At the r2SCAN+rVV10 level, La2InH2 (space group I4/mmm) shows a formation energy from the elements of -0.74 eV/atom. At the HSE06 level, Zr4AlN3 (space group Pm-3m, No. 221) shows a formation energy from the elements of -0.90 eV/atom. At the BEEF-vdW level, In4SSeTe4 (space group Pm, No. 6) shows a formation energy from the elements of -0.31 eV/atom. According to r2SCAN+rVV10, YMg2Pt (space group Cmcm) has a formation energy from the elements of -0.74 eV/atom. At the SevenNet-l3i5 (machine-learned potential) level, Cd2Al2SiGeN6 (space group P1, No. 1) shows a formation energy from the elements of -0.68 eV/atom. At the r2SCAN+rVV10 level, Sr3Y3ScTe8 (space group R-3m) shows a formation energy from the elements of -1.75 eV/atom. According to r2SCAN+U, La2CuMnO5 (space group P-6m2, No. 187) has a formation energy from the elements of -2.76 eV/atom. At the r2SCAN level, Zr4Co7Ga6 (space group Im-3m, No. 229) shows a formation energy from the elements of -0.39 eV/atom. At the SevenNet-l3i5+D3(BJ) (machine-learned potential) level, C5Cl3BrOS (space group P2_1/c, No. 14) shows a formation energy from the elements of -0.18 eV/atom. According to PET-MAD-S 1.6 (machine-learned potential), Cu2HgSiSe2S2 (space group Fmm2, No. 42) has a formation energy from the elements of -0.43 eV/atom. According to r2SCAN, TiPd6In5 (space group Cmmm, No. 65) has a formation energy from the elements of -0.58 eV/atom. According to r2SCAN, La2Mg3Rh2 (space group C2/m, No. 12) has a formation energy from the elements of -0.52 eV/atom.